Computed values

Crystal & Symmetry & Theory & Result \\
\hline
Hf$_{3}$Zr$_{3}$S$_{2}$Se$_{10}$ & Cm & rev-vdW-DF2 & conventional cell volume (36 atoms) 884.7 Å³ \\
Cs$_{2}$MnTiSe$_{4}$ & Fddd & r²SCAN+rVV10 & conventional cell volume (Z = 8) 2168 Å³ \\
Hg$_{2}$Zn$_{2}$S$_{3}$Se & P3m1 & PET-OMat-S (machine-learned potential) & conventional cell volume 194.8 Å³; number of formula units Z 1 \\
Hf$_{2}$InN & R3m & HSEsol & conventional cell volume (hexagonal axes, Z = 3) 196.8 Å³; volume per atom 16.40 Å³ \\
PbCd$_{3}$SeTe$_{3}$ & Pmm2 & PET-OMat-S (machine-learned potential) & conventional cell volume 300.2 Å³; number of formula units Z 1; volume per atom 37.52 Å³ \\
Sn$_{2}$SSe & R$\bar{3}$m & LDA & conventional cell volume (hexagonal axes) 292.3 Å³; number of formula units Z 3 \\
Ag2In2SeSTe2 & C2 & SevenNet-0 (machine-learned potential) & conventional cell volume 497.4 Å³; number of formula units Z 2 \\
Cs$_{4}$Sn$_{2}$Cl$_{4}$IBr$_{3}$ & Amm2 & PBEsol & conventional cell volume 1098 Å³; number of atoms in the cell 28 \\